First-principles data

r2SCAN run on Al₂SrAs₂O₇ (space group R32, no. 155) finished: largest Pockels coefficient = 1.04 pm/V, largest n3r = 5.53 pm/V, largest n3r over the permittivity along the field = 0.72 pm/V
r2SCAN run on GaRhVLi (space group F-43m, no. 216) finished: electron density of states mass = 1.4 m_e, effective density of conduction states at 300 K = 4.2e+19 per cm³, distance to the next conduction band = 0.50 eV, hole mass = 0.34 m_e, hole density of states mass = 1.1 m_e, effective density of valence states at 300 K = 2.8e+19 per cm³